Compound	Space group	Case	measured	Theory	Remark	Result
NdMn2Si2	I4/mmm	-	-	DFT (r2SCAN)	-	elastic stiffness C11 186 GPa; elastic stiffness C12 40.4 GPa; elastic stiffness C13 52.0 GPa; elastic stiffness C33 163 GPa; elastic stiffness C44 76.5 GPa; elastic stiffness C66 65.3 GPa
VAsO4	Cmcm	-	-	hybrid DFT (HSE06)	-	maximum atomic magnetic moment μ_max 1.51 μB; saturation magnetisation μ_0M_s 0.00 T; FM stabilisation energy against the most favourable competing order -21 meV per magnetic atom
CuPO4	I-4	-	-	DFT (r2SCAN)	-	nearest-neighbour P–O distance 1.54 Å; nearest-neighbour Cu–O distance 1.83 Å
C8H6AgN3	P2_1/c	-	-	r2SCAN+rVV10	-	Pugh ratio (K/G) 2.43; longitudinal acoustic velocity 3.64 km s⁻¹; shear sound velocity 1.88 km s⁻¹; mean sound speed 2.10 km s⁻¹; Debye temperature 291 K; minimum lattice thermal conductivity 0.89 W/m·K
BaYSe2F	P4/mmm	electrons	-	HSE06 + SOC	-	(PF/τ)_max (300 K) 3.6 ×10¹⁰ W/(m K² s); (PF/τ)_max (600 K) 12 ×10¹⁰ W/(m K² s); (PF/τ)_max (900 K) 25 ×10¹⁰ W/(m K² s)
chalcopyrite copper indium selenide	-	S on the Se site, site fraction 1/16	-	SevenNet-0 (machine-learned potential)	-	substitutional energy -0.08 eV
ilmenite nickel titanium oxide	-	-	formation enthalpy = -1201 kJ/mol, or -2.4904 eV/atom (298 K)	hybrid DFT (HSE06)	-	formation energy from the elements -2.53 eV atom⁻¹
low-temperature La2WO6	-	Co on the W site, site 4a: 0.05 0.73 0.82	-	r2SCAN with HSE06 band edges	further charges may be stable	(0/+2) charge transition level above the VBM 0.97 eV; (0/+2) charge transition level below the CBM 3.78 eV; (−1/0) charge transition level above the VBM 1.26 eV; (−1/0) charge transition level below the CBM 3.48 eV; (−2/−1) charge transition level above the VBM 1.98 eV; (−2/−1) charge transition level below the CBM 2.77 eV
Cs2NaAsBr2Cl4	I4/mmm	-	-	DFT (r2SCAN)	-	min. optical phonon freq. at Γ (imag. as negative) 21.67 cm⁻¹; mean electronic dielectric constant ε∞ 3.306; long-wavelength refractive index n∞ averaged over polarisation directions 1.818; optical anisotropy Δn (ne − no) 0.075
Na2AgCl3	Immm	-	-	PBEsol+D3(BJ)	-	vt (polycrystal) 2.027 km s⁻¹; Debye temperature from elastic constants 248.5 K
GaCrS3	Pnma	T/K = 300	-	DFT (r2SCAN)	-	phononic part of the thermal conductivity for heat flow along the crystallographic a axis 8.9 W/m·K; κL,b 34 W/m·K; κph ∥ c 10 W/m·K
film of tetragonal CsN3(101) on orthorhombic ZnGeN2(100)	-	-	-	r2SCAN+rVV10 with HSE06 band edges	-	valence band offset of CsN3 with respect to ZnGeN2 -0.25 eV; conduction band offset of CsN3 with respect to ZnGeN2 1.88 eV
Ca2AgCoF8	Cmmm	-	-	r2SCAN+U	-	elastic stiffness C44 13.0 GPa; elastic stiffness C55 20.3 GPa; elastic stiffness C66 8.9 GPa
La2AsN	P2/c	-	-	r2SCAN+rVV10	-	electron effective mass me* at 3° from the (001) normal 0.27 mₑ; me* (3° from [100]) 1.0 mₑ; electron effective mass along [010] 1.6 mₑ
Sn(NH2)2F2	C2/m	holes	-	HSE06 + SOC	-	thermoelectric power (TEP) at 900 K with doping of 1e+18 per cubic centimetre 773 μV K⁻¹; thermoelectric power (TEP) at 900 K with doping of 1e+19 per cubic centimetre 574 μV K⁻¹; thermoelectric power (TEP) at 900 K with doping of 1e+20 per cubic centimetre 376 μV K⁻¹; thermoelectric power (TEP) at 900 K with doping of 1e+21 per cubic centimetre 173 μV K⁻¹
cubic HoNiSb(110) grown on monoclinic ZrS3(001)	-	-	-	r2SCAN+rVV10	-	ideal work of separation 1.32 J m⁻²; shortest nearest-neighbor distance across the interface 2.23 Å; interfacial dipole -1.27 eV
Ge8Se3STe4	-	sheet	-	DFT (r2SCAN)	doubtful	conduction band minimum below the vacuum level 3.53 eV
BeZnS2	R3m	-	-	DFT (PBEsol)	-	cell volume per atom 16.6 Å^3/atom
Al2NP	R3m	P = 2 GPa	-	hybrid DFT (HSE06)	-	calculated bandgap 0.33 eV
orthorhombic Cu2GeTe3(010) grown on cubic CdS(110)	-	-	-	r2SCAN+rVV10	this method failed a lab check: work of separation	ideal work of separation 1.01 J m⁻²
Cs2LiF3	C2/m	-	-	hybrid DFT (HSE06)	-	calculated bandgap 8.02 eV
CsAuF4 (cesium tetrafluoroaurate(III))	Immm	-	-	DFT (r2SCAN)	-	rms displacement u_rms of Cs along [100] at T = 298 K 0.162 Å; √⟨u_b²⟩ of Cs at 298 K 0.164 Å; √⟨u_c²⟩ of Cs at 298 K 0.133 Å; rms displacement u_rms of Au along [100] at T = 298 K 0.138 Å; √⟨u_b²⟩ of Au at 298 K 0.149 Å; √⟨u_c²⟩ of Au at 298 K 0.117 Å
Mn5PtNi6	Pmmm	neutral O interstitial, 24-atom cell	-	hybrid DFT (HSE06)	doubtful: the result may have an error that comes from the set-up or the analysis	largest local magnetic moment (spin contribution) 3.906 μB
Zr3Zn11	Immm	-	-	DFT (r2SCAN)	-	Zr-4d N(EF) per eV per Zr atom 1.43; Zn-3d N(EF) per eV per Zn atom 0.015